Task: estimate the EAM (force field) result for NiAgCu2 (space group P2/m, No. 10).
Answer: unit-cell volume 53.36 Å³, number of atoms in the cell 4 and volume per atom 13.34 Å³

Q: What does r2SCAN meta-GGA give for Ho3Tl (space group Pm-3m, No. 221)?
A: The unit-cell volume is 110.6 Å³ and the number of formula units Z is 1.

Task: estimate the r2SCAN+rVV10 result for Al4As2Se3 (space group Imm2, No. 44).
Answer: unit-cell volume (18 atoms) 431.6 Å³

Task: estimate the MACE-MPA-0 (machine-learned potential) result for TiSiO4 (space group F-43m, No. 216) (remark: doubtful: the cell's symmetry or starting geometry may have kept it from a lower structure).
Answer: unit-cell volume (24 atoms) 501.0 Å³

Task: estimate the SevenNet-0 (machine-learned potential) result for AlGa2N2P (space group I-4m2, No. 119).
Answer: unit-cell volume 170.3 Å³ and number of atoms in the cell 12

Q: What does HSE06 hybrid DFT give for Cu2HgBr2ClI (space group P1, No. 1)?
A: The unit-cell volume (7 atoms) is 206.3 Å³.

Q: What does PET-OMat-S+D3(BJ) (machine-learned potential) give for MgTiO3 (space group I4/mcm, No. 140)?
A: The unit-cell volume (Z = 4) is 208.8 Å³.

Q: What does PET-MAD-S 1.6 (machine-learned potential) give for In5PAs4 (space group R3m, No. 160)?
A: The unit-cell volume (hexagonal axes) is 835.7 Å³ and the number of formula units Z is 3.

Q: What does DFT (PBE) give for SiO2 (space group I-4, No. 82)?
A: The unit-cell volume is 395.0 Å³ and the number of atoms in the cell is 24.

Task: estimate the r2SCAN meta-GGA result for Al5As4Bi (space group I-4, No. 82).
Answer: unit-cell volume 488.7 Å³ and number of atoms in the cell 20

Q: What does r2SCAN meta-GGA give for YCoBN (space group P4/nmm, No. 129)?
A: The unit-cell volume (8 atoms) is 89.52 Å³.

Q: What does GFN1-xTB (tight binding) give for hexagonal InN?
A: The unit-cell volume (Z = 2) is 69.66 Å³.

Q: What does PBE+D3(BJ) give for Hg6PBi (space group P-6m2, No. 187)?
A: The unit-cell volume is 190.9 Å³ and the number of formula units Z is 1.

Task: estimate the r2SCAN meta-GGA result for LuIr2B2 (space group Fddd, No. 70).
Answer: unit-cell volume (Z = 8) 570.4 Å³ and volume per atom 14.26 Å³

Q: What does MACE-MPA-0 (machine-learned potential) give for MnRh6Al5 (space group Cmmm, No. 65)?
A: The unit-cell volume is 327.9 Å³, the number of atoms in the cell is 24 and the volume per atom is 13.66 Å³.

Task: estimate the PET-OMat-S+D3(BJ) (machine-learned potential) result for InAsS2Se2 (space group C2).
Answer: unit-cell volume (12 atoms) 317.0 Å³

Q: What does r2SCAN+rVV10 give for InMo2O4 (space group P-1, No. 2)?
A: The unit-cell volume is 195.9 Å³, the number of atoms in the cell is 14 and the volume per atom is 13.99 Å³.

Task: estimate the HSE06 hybrid DFT result for YZr5Al4 (space group P4/mmm, No. 123).
Answer: unit-cell volume (Z = 1) 206.8 Å³

Q: What does WC give for Cs2Se (space group Fm-3m, No. 225)?
A: The unit-cell volume is 564.2 Å³, the number of formula units Z is 4 and the volume per atom is 47.02 Å³.

Task: estimate the r2SCAN meta-GGA result for NaAu4InGa3 (space group C2).
Answer: unit-cell volume 395.5 Å³ and number of atoms in the cell 18

Task: estimate the r2SCAN meta-GGA result for SrYNi2Si4 (space group Amm2, No. 38).
Answer: unit-cell volume 274.4 Å³, number of formula units Z 2 and volume per atom 17.15 Å³

Task: estimate the r2SCAN meta-GGA result for Li3AgH4 (space group Pmn2_1, No. 31).
Answer: unit-cell volume (16 atoms) 162.4 Å³

Q: What does DFT (PBEsol) give for Co (space group Fm-3m)?
A: The unit-cell volume (4 atoms) is 41.47 Å³.

Q: What does r2SCAN meta-GGA give for CsTlV2O6 (space group C2/c)?
A: The unit-cell volume is 765.6 Å³, the number of formula units Z is 4 and the volume per atom is 19.14 Å³.

Task: estimate the SevenNet-l3i5 (machine-learned potential) result for IrRh4Al5 (space group P4/mmm, No. 123).
Answer: unit-cell volume 136.6 Å³ and number of formula units Z 1

Task: estimate the r2SCAN+U result for K4Ni3O6 (space group P1, No. 1).
Answer: unit-cell volume (Z = 1) 211.1 Å³

Q: What does r2SCAN+D3(BJ) give for TiBr2I (space group Ama2, No. 40)?
A: The unit-cell volume (16 atoms) is 493.6 Å³.

Q: What does r2SCAN+rVV10 give for PtSiSb (space group Pbca, No. 61)?
A: The unit-cell volume is 463.7 Å³ and the number of formula units Z is 8.

Q: What does PET-OMat-S+D3(BJ) (machine-learned potential) give for In3AlP2Sb2 (space group Pmm2)?
A: The unit-cell volume is 227.8 Å³ and the number of formula units Z is 1.

Q: What does r2SCAN meta-GGA give for Ba8Ca (space group I4/mmm, No. 139)?
A: The unit-cell volume (Z = 2) is 1151 Å³.

Task: estimate the r2SCAN meta-GGA result for LiClO4·H2O (space group P1, No. 1).
Answer: unit-cell volume (Z = 1) 89.73 Å³

Task: estimate the r2SCAN meta-GGA result for K2B12H12 (space group Fm-3, No. 202).
Answer: unit-cell volume (104 atoms) 1174 Å³